{"compound": "Y4Pd15Sn", "space_group": "P4/mmm, No. 123", "method": "r²SCAN", "mean Bader charge (Y) [e]": 1.74, "mean Bader charge (Pd) [e]": -0.52, "mean Bader charge (Sn) [e]": 0.88}
{"compound": "BaMg3Rh2", "space_group": "P6/mmm, No. 191", "method": "r²SCAN", "mean Bader charge (Ba) [e]": 1.13, "mean Bader charge (Mg) [e]": 1.37, "mean Bader charge (Rh) [e]": -2.62}
{"compound": "ZnTe", "space_group": "P6422", "method": "r2SCAN+rVV10", "mean Bader charge (Zn) [e]": 0.60, "mean Bader charge (Te) [e]": -0.60}
{"compound": "CaPdPt2", "space_group": "R-3m", "method": "r²SCAN", "mean Bader charge (Ca) [e]": 1.44, "mean Bader charge (Pd) [e]": -0.24, "mean Bader charge (Pt) [e]": -0.60}
{"compound": "Sr5AuIn4", "space_group": "P4/mmm, No. 123", "method": "r²SCAN", "mean Bader charge (Sr) [e]": 1.29, "mean Bader charge (Au) [e]": -1.47, "mean Bader charge (In) [e]": -1.25}
{"compound": "VRu2Ir6", "space_group": "C2/m, No. 12", "method": "r²SCAN", "mean Bader charge (V) [e]": 1.33, "mean Bader charge (Ru) [e]": 0.16, "mean Bader charge (Ir) [e]": -0.27}
{"compound": "La4Ni3Sb8", "space_group": "I-42m", "method": "r2SCAN+rVV10", "mean Bader charge (La) [e]": 1.51, "mean Bader charge (Ni) [e]": -0.37, "mean Bader charge (Sb) [e]": -0.62}
{"compound": "BaPuO2(TeO3)2", "space_group": "C2/m, No. 12", "method": "r2SCAN+rVV10", "mean Bader charge (Ba) [e]": 1.67, "mean Bader charge (Pu) [e]": 2.74, "mean Bader charge (Te) [e]": 2.36, "mean Bader charge (O) [e]": -1.14}